compound & space group & method & calculated band gap including spin-orbit coupling [eV] \\
\hline
tetragonal HfPd$_5$Zn & P4/mmm & r2SCAN meta-GGA & 0.00 \\
tetragonal ScHfGa$_6$ & P4/mmm & r2SCAN meta-GGA & 0.00 \\
Hf3AuCN & P-3m1 & r2SCAN meta-GGA & 0.00 \\
Y2TeSe & R3m & HSE06 hybrid DFT & 0.00 \\